HSE06@PBE predicts that orthorhombic BaI2 (Pnma) has a theoretical band gap of 4.11 eV. HSE06 predicts that monoclinic C4S6 (P21/c) has a theoretical band gap of 2.37 eV.